{"compound": "tetragonal LiGa₂Al₃", "space_group": "P4/mmm, tetragonal", "method": "r2SCAN meta-GGA", "crystallographic density D_x [g/cm^3]": 3.92, "E_coh [eV/atom]": 3.09, "density of states at the Fermi level [per eV per atom]": 0.284}
{"compound": "Mn5Co8Ge3", "space_group": "Pm-3m", "system": "double counting: fixed, kelvin: 600", "method": "PBEsol+DMFT at 600 K with a fixed double counting, paramagnetic", "charge gap of the paramagnetic DMFT solution [eV]": 0.0, "maximum persistent local magnetic moment along one axis in the paramagnetic state (DMFT) [Bohr magnetons]": 3.5, "maximum root-mean-square z component of the instantaneous local moment in DMFT [Bohr magnetons]": 3.68}
{"compound": "L12 ScAl3", "space_group": "Pm-3m", "method": "r2SCAN meta-GGA", "intrinsic resistivity at 300 K [uOhm cm]": 6.2}
{"compound": "(0001)-oriented rhombohedral ThPt₆B₂ surface", "space_group": "R3̄m, rhombohedral", "method": "RPBE", "ΔE_C (RPBE) [eV]": 3.78, "CH₃ adsorption energy (RPBE) [eV]": 0.79, "energy of adsorption of C minus that of CH₃ using the Hammer–Hansen–Nørskov revised PBE (RPBE) functional [eV]": 2.99}